Crystal	Space group	Case	Functional	Volume that one added P atom takes up [Å³]	Change of the cell's net moment with one P atom added [μB]
ScTi2Al5	I4/mmm	phosphorus in an interstitial position	DFT (r2SCAN)	16.6	1.89